First-principles data

Compound & Symmetry & Case & measured & Method & Result \\
\hline
B2Mo & Pmmn, no. 59 & - & B2Mo (phase not stated): formation enthalpy -23 kcal/mol, or -0.332 eV/atom (298 K) & r²SCAN+SOC & formation energy from the elements -0.4 eV/atom \\
NaSmTe2 & R-3m & - & - & r²SCAN+rVV10 shifted to the HSE06 gap & no(589 nm) 3.08; RI at 589 nm (along c) 2.77 \\
4Hb-TaS2 & P63/mmc & -3% uniaxial strain along [1-100] & - & r²SCAN+rVV10 & calculated E_gap 0.0 eV \\
ScSe4Te & C2/m, no. 12 & (110)-oriented surface, top layer half a plane of Te, then Se & - & r²SCAN+rVV10 & work function φ 4.9 eV \\